Simulation summary

The (40-41) surface of Be6CdH12 (space group R-3) (against: Si) was studied in r2SCAN+rVV10, where its depth of the valence band maximum below the vacuum level in semilocal DFT equals 5.14 eV and its CBM depth below vacuum (semi-local functional) equals 2.31 eV.